Crystal, Space group, Method, Result
Ca₂CrSiO₇·3H₂O, "R3, #146", r2SCAN+rVV10, "unit cell volume (hexagonal axes, 60 atoms) 621.0 Å³"
SnPbRb₂Br₆, "P2₁/c, #14", r2SCAN+rVV10, unit cell volume (20 atoms) 725.0 Å³; volume per atom 36.25 Å³
Zr₃HfO₈, "C222, #21", DFT (PBEsol), unit cell volume 338.5 Å³; number of formula units Z 2
AlGa₂As₃, "I4̄m2, #119", r2SCAN meta-GGA, unit cell volume (12 atoms) 275.0 Å³
NiCo₂B₂, "C2/m, #12", r2SCAN meta-GGA, unit cell volume (Z = 4) 166.8 Å³; volume per atom 8.340 Å³
Al₃Pd₄La₂Si, "P4̄m2, #115", HSE06 hybrid DFT, unit cell volume 193.3 Å³; number of formula units Z 1; volume per atom 19.33 Å³
MoMgN₂, "R3̄m, #166", DFT (PBEsol), "unit cell volume (hexagonal axes, Z = 3) 116.6 Å³"
TaLaO₄, "P4̄m2, #115", MACE-MPA-0 (machine-learned potential), unit cell volume 75.77 Å³; number of atoms in the cell 6; volume per atom 12.63 Å³
SnCdCu₂S₄, "C2, #5", r2SCAN meta-GGA, unit cell volume 339.4 Å³; number of formula units Z 2
MgZn3O4, C2/m, r2SCAN meta-GGA, unit cell volume (16 atoms) 153.8 Å³
Cu₂Y₂O₅, "P2₁2₁2, #18", r2SCAN meta-GGA, unit cell volume (Z = 2) 237.1 Å³; volume per atom 13.17 Å³
In₄Ni₄Ba₃, "I4̄3m, #217", r2SCAN meta-GGA, unit cell volume (Z = 2) 532.8 Å³
AcCaF₅, "I4₁md, #109", r2SCAN meta-GGA, unit cell volume 385.0 Å³; number of atoms in the cell 28
Sn₃Rb₂Cl₈, "C2/m, #12", r2SCAN+rVV10, unit cell volume (Z = 2) 848.1 Å³; volume per atom 32.62 Å³
Zn₂Co₃C, "P4₃32, #212", DFT (PBE), unit cell volume 249.6 Å³; number of formula units Z 4
Cu₂W₃SiC, "Fd3̄m, #227", r2SCAN meta-GGA, unit cell volume 1365 Å³; number of atoms in the cell 112
B₂Al₂NAsP₂, "C2, #5", PET-OMat-S (machine-learned potential), unit cell volume (16 atoms) 222.5 Å³; volume per atom 13.91 Å³
ZrCs₂PAs, "Immm, #71", DFT (PBE), unit cell volume (Z = 2) 415.4 Å³
SnRhBaGe₂, "I4mm, #107", r2SCAN meta-GGA, unit cell volume 230.2 Å³; number of formula units Z 2
LiHg₃, "P6₃/mmc, #194", r2SCAN meta-GGA, unit cell volume 173.1 Å³; number of atoms in the cell 8
AlGaSb₂, "P3m1, #156", WC, unit cell volume 117.5 Å³; number of formula units Z 1; volume per atom 29.38 Å³
Ag₂Cs₄PAs, "Amm2, #38", r2SCAN meta-GGA, unit cell volume 576.6 Å³; number of formula units Z 2
PtS-type PtO, -, DFT (PBE), unit cell volume (4 atoms) 52.96 Å³
MoWCdO₆, "P4̄2₁m, #113", rev-vdW-DF2, unit cell volume (Z = 2) 223.9 Å³
PdCo3GeSi3, R3, r2SCAN meta-GGA, "unit cell volume (hexagonal axes, Z = 3) 282.2 Å³"
InMo₄B₂P, "P6̄m2, #187", optB88-vdW, unit cell volume (8 atoms) 113.1 Å³
HfMoMnCo3Zn2, Pmm2, r2SCAN meta-GGA, unit cell volume 107.2 Å³; number of atoms in the cell 8; volume per atom 13.40 Å³
HfZrAg, P4/mmm, MACE-MPA-0 (machine-learned potential), unit cell volume 126.1 Å³; number of formula units Z 2
brookite TiO₂, "Pbca, #61", DFT (PBEsol), unit cell volume 255.7 Å³; number of formula units Z 8
Al₆TaZr, "P4/mmm, #123", r2SCAN meta-GGA, unit cell volume (Z = 1) 132.2 Å³
ZrSc₂O₅, "P1̄, #2", DFT-LDA, unit cell volume (Z = 4) 359.7 Å³; volume per atom 11.24 Å³
ZnP₂, "Imm2, #44", r2SCAN meta-GGA, unit cell volume 226.6 Å³; number of formula units Z 4